First-principles data

Compound, Space group, Theory, Result
Li2MnV(PO4)2(OH)2, P-1, r2SCAN+U, unit cell volume 173.9 Å³; number of formula units Z 1
Cs2Zn3N2Te, P6/mmm, SevenNet-l3i5 (machine-learned potential), cell volume (8 atoms) 234.3 Å³
ordered Ge₀.₇₅Si₀.₂₅, "P4̄m2, No. 115", DFT-r2SCAN, cell volume V (4 atoms) 88.23 Å³
KRhCd3, Imma, DFT-r2SCAN, cell volume V (20 atoms) 554.4 Å³
NaSH, "Pbcm, No. 57", PBEsol+D3(BJ), conventional cell volume 184.9 Å³; number of formula units Z 4; volume per atom 15.41 Å³
GaP, "P6₃/mmc, No. 194", DFT-PBEsol, unit cell volume 66.57 Å³; number of formula units Z 2
hübnerite (MnWO₄), -, r2SCAN+rVV10, volume of the unit cell (12 atoms) 135.1 Å³
Ti₂Mo₂C₃N, "Cmmm, No. 65", HSE12s, unit cell volume (16 atoms) 158.4 Å³